compound & space group & method & remark & magnetic moment [μB/formula unit] \\
\hline
antiperovskite InLa$_{3}$O & Pm$\bar{3}$m & r²SCAN & the magnetic order is undecided & 0.19 \\
LiCrHf2N4 & I-4m2 & r²SCAN & - & 0.00 \\
rhombohedral Fe$_{3}$Mn$_{3}$Ni$_{2}$Zr$_{4}$ & R$\bar{3}$m & r²SCAN & the magnetic order is undecided & 8.42 \\
monoclinic Cd$_{3}$IrO$_{6}$ & P2/c & r²SCAN & - & 0.00 \\
monoclinic Fe$_{6}$O$_{32}$Ti$_{6}$Zn$_{11}$ & C2/m & r2SCAN+U & - & 0.00 \\
MgFe2B6 & Immm & r²SCAN & - & 0.00 \\
AuCrS₂ & R3̄m, rhombohedral & r²SCAN & - & 0.00 \\
orthorhombic Bi$_{2}$Cd$_{2}$K$_{3}$NaO & Immm & r²SCAN & - & 0.00 \\
rhombohedral BaIr$_{2}$O$_{6}$ & R3 & r²SCAN & - & 0.00 \\
CuPt-ordered GaInP$_{2}$ & - & r2SCANh & - & 0.00 \\
cubic O$_{12}$PaTl$_{4}$U$_{3}$ & Im$\bar{3}$m & r2SCAN+U & - & 0.00 \\
monoclinic BiSbSe$_{4}$ & Cm & r2SCAN+rVV10 & - & 0.00 \\